Within r²SCAN, Ca2ZnAsN in P21/m is found to have an E_f of -1.1 eV atom⁻¹.

Within GGA-PBEsol, MgGa2Se4 in P-42m is found to have a cell volume per atom of 25 Å³/atom.

BaCaNiF7 in P21/c was studied in r2SCAN+U, where its V_zz(Ba) equals 7.93 ×10²¹ V/m², its EFG asymmetry parameter η at the Ba site equals 0.38, its magnitude of C_Q(Ba) equals 45.2 MHz, its highest pure quadrupole resonance frequency of barium equals 23.2 MHz, its V_zz(Ca) equals 2.97 ×10²¹ V/m² and its EFG asymmetry parameter η at the Ca site equals 0.24.

Li4Cl2IBr in I-4 was studied in PET-OMAD-S+D3(BJ) (machine-learned potential), where its stiffness matrix element C44 equals 9.65 GPa, its VRH Poisson's ratio equals 0.382, its polycrystalline longitudinal sound velocity equals 3.394 km/s, its speed of sound (shear waves, polycrystal) equals 1.483 km/s and its Debye temperature derived from elastic moduli equals 176.7 K.

CSe in P213 was studied in HISS, where its computed E_g (direct) equals 2.869 eV.

Within r²SCAN, Ca2Au4InAl3 in P-4m2 is found to have a cell volume per atom of 21 Å³/atom.

InCr2F6 in C2 was studied in r2SCAN+U, where its band-gap shift per unit pressure equals -33.2 meV/GPa, its computed volume deformation potential of the band gap a_V equals 0.99 eV, its computed direct-gap volume deformation potential a_V equals 0.99 eV, its d ln M/d ln V equals 0.01 and its bulk modulus −V(∂P/∂V) equals 29.6 GPa.

ScZrCu2Sn2 in P3m1 was studied in r²SCAN (remark: metallic, and in good metals electrons carry most of the heat), where its ratio of bulk modulus to shear modulus equals 1.57, its P-wave velocity V_P equals 5.05 km/s, its shear sound velocity equals 2.96 km/s, its Debye-averaged speed of sound equals 3.28 km/s, its Debye temperature θ_D equals 367 K and its minimum lattice thermal conductivity equals 0.86 W/(m K).

Mg3GeS4 in I-42m was studied in HSE06, where its computed band gap E_g equals 2.0 eV.

Within r2SCAN+rVV10, cubic NiAl(110) on top of trigonal La2O2S(0001), coincidence cell 2 is found to have a minimum distance across the interface d_min of 1.86 Å and an interface dipole of 1.93 eV.

Mg3Zn3S2Te3Se in Cm (uniaxially strained by +2% along [010], zero transverse strain) was studied in GGA-PBEsol, where its min. optical phonon freq. at Γ (imag. as negative) equals 36.86 1/cm, its one-third of the trace of the high-frequency dielectric tensor equals 6.419 and its directionally averaged long-wavelength refractive index equals 2.534.

Within r2SCAN+U, Tl3PuF7 in Cm is found to have an avg. Bader vol. (Tl) of 30.4 Å³, an avg. Bader vol. (Pu) of 16.0 Å³ and an avg. Bader vol. (F) of 15.8 Å³.

Within HSE06, KNiScS3 in P21/m is found to have a computed direct band gap of 1.45 eV.

Within r²SCAN, Al4P3As in P-4m2 (+1.6% uniaxial strain along [100]) is found to have a computed E_g (direct) of 1.734 eV.

Sr6PtAg5 in Cmmm was studied in r²SCAN, where its reflectivity at 450 nm equals 49 %, its reflectivity at 550 nm equals 48 %, its reflectivity at 633 nm equals 45 % and its reflectivity at 650 nm equals 44 %.

Within r2SCAN+U, NiFeTeO6 in P42nm (at 300 K) is found to have a phonon thermal conductivity of 13 W/(m K), an isotopically pure lattice thermal conductivity of 13 W/(m K), a lattice thermal conductivity of a polycrystal with 100 nm grains of 8.5 W/(m K), a phonon thermal diffusivity D_ph of 4.4 mm²/s, an isochoric heat capacity Cv of 2.93 MJ/(m³ K) and a heat-capacity-weighted anharmonic phonon linewidth as a percentage of frequency of 1.2.